DFT results

Compound; Space group; System; Theory; Seebeck coefficient at 600 K (doping 1e+18 per cm³) [μV/K]; Seebeck coefficient at 600 K (doping 1e+19 per cm³) [μV/K]; Seebeck coefficient at 600 K (doping 1e+20 per cm³) [μV/K]; Seebeck coefficient at 600 K (doping 1e+21 per cm³) [μV/K]
tetragonal Ag₂BeGeS₄; I4̄, #82; conduction electrons; r²SCAN + spin-orbit coupling; -437; -252; -140; -63